Compound & Space group & Case & Theory & Result \\
\hline
Cu3Au-type ZrIr$_{3}$ & - & +3% biaxial strain parallel to (001) & PBEsol & resistivity–mean free path product in the basal plane 8.258 10⁻¹⁶ Ω m²; ρ$_{0}$ × λ (∥ c) 7.117 10⁻¹⁶ Ω m²; energy relative to the unstrained structure 34.77 meV per atom; ⟨σ$_{∥}$⟩ (tension positive) 12.04 GPa \\
hexagonal SrB$_{2}$ & P6/mmm, hexagonal & - & r2SCAN & resistivity–mean free path product in the basal plane 10.89 10⁻¹⁶ Ω m²; ρ$_{0}$ × λ (∥ c) 23.57 10⁻¹⁶ Ω m² \\
dhcp Ag & - & - & PBEsol & resistivity–mean free path product in the basal plane 8.315 10⁻¹⁶ Ω m²; ρ$_{0}$ × λ (∥ c) 8.743 10⁻¹⁶ Ω m² \\
fcc Cu & - & -2.4% equibiaxial strain in (001), other strain components zero & r2SCAN & resistivity–mean free path product in the basal plane 6.373 10⁻¹⁶ Ω m²; ρ$_{0}$ × λ (∥ c) 6.304 10⁻¹⁶ Ω m²; energy relative to the unstrained structure 15.13 meV per atom; ⟨σ$_{∥}$⟩ (tension positive) -9.382 GPa \\
rhombohedral VWCO & R3m, rhombohedral & - & r2SCAN & resistivity–mean free path product in the basal plane 6.503 10⁻¹⁶ Ω m² \\
AlB2-type YB$_{2}$ & - & - & PBEsol & resistivity–mean free path product in the basal plane 10.10 10⁻¹⁶ Ω m²; ρ$_{0}$ × λ (∥ c) 14.27 10⁻¹⁶ Ω m² \\
α-Ti & - & +3% equibiaxial strain in (0001), other strain components zero & PBEsol & resistivity–mean free path product in the basal plane 11.85 10⁻¹⁶ Ω m²; ρ$_{0}$ × λ (∥ c) 11.06 10⁻¹⁶ Ω m²; ⟨σ$_{∥}$⟩ (tension positive) 7.255 GPa \\
Y2C & R-3m & +3% uniaxial strain along [0001] & r2SCAN & resistivity–mean free path product in the basal plane 15.29 10⁻¹⁶ Ω m²; ρ$_{0}$ × λ (∥ c) 52.30 10⁻¹⁶ Ω m²; energy relative to the unstrained structure 6.885 meV per atom; uniaxial stress σ (positive in tension) 2.984 GPa \\